Simulation summary

formula	space group	system	method	energy of formation ΔE_f at the BEEF-vdW level [eV per atom]	Bayesian error estimate for the energy of formation (BEEF-vdW) [eV per atom]	spread in the energy relative to the mixture of competing phases [meV/atom]	ensemble fraction with E < E(competing-phase mixture) [%]
Ta4Si	P21/m	compare: mixture	BEEF-vdW	-0.338	0.094	8	3